Crystal  Space group  Method  Unit cell volume [Å³]  Number of formula units Z
K2VPN4  I-4  r2SCAN meta-GGA  231.7  2